Calculated properties

When W/AlGaN₂(0001) is calculated with r2SCAN with HSE06 band edges (remark: this method failed its lab check), the electron barrier is 1.96 eV and the hole barrier is 2.23 eV.

We ran HSE06 with spin–orbit coupling on hole-type charge carriers in MgZrPt₂Sb₂ (I-42d) and found that its highest power factor over relaxation time (with a coefficient of at least 100 microvolt per K, 300 K) is 2.7 ×10¹⁰ W/(m K² s) and its highest power factor over relaxation time (with a coefficient of at least 100 microvolt per K, 600 K) is 14 ×10¹⁰ W/(m K² s).

We ran DFT (r2SCAN) on Li₅Cu₃O₆ (P1) and found that its hole mass (at 3° from [1−11]) is 5.1 m_e, its hole mass (at 23° from [10−1]) is 25 m_e and its hole mass (at 18° from b) is 30 m_e.

We ran r2SCAN0 on Y₂ZrO₅ (Cmcm) and found that its calculated band gap is 6.8 eV.

When Ca₄SbAsO (I4mm) (at T = 600 K) is calculated with DFT (r2SCAN), the lattice thermal conductivity is 1.7 W/(m K), the isotopically pure lattice thermal conductivity is 1.8 W/(m K), the lattice thermal conductivity in 100 nm grains is 1.4 W/(m K), the lattice thermal diffusivity is 1.0 mm²/s, the isochoric heat capacity is 1.67 MJ/(m³ K) and the heat capacity weighted anharmonic linewidth percent of frequency is 5.2.

When Fr₃CoH₆ (Fm-3m) is calculated with DFT (r2SCAN), the r2SCAN gap without the coupling is 2.15 eV.

We ran HSE06 with spin–orbit coupling on n-type carriers in PtGeSe₄ (C2/m) and found that its highest power factor over relaxation time (300 K) is 18 ×10¹⁰ W/(m K² s), its highest power factor over relaxation time (600 K) is 50 ×10¹⁰ W/(m K² s) and its highest power factor over relaxation time (900 K) is 71 ×10¹⁰ W/(m K² s).

When corundum-type thulium(III) sulfide is calculated with DFT (r2SCAN), the field gradient Vzz (S) is -2.28 ×10²¹ V/m², the field gradient's asymmetry (S) is 0.19, the quadrupole coupling size (S) is 3.82 MHz and the highest NQR line (S) is 1.92 MHz.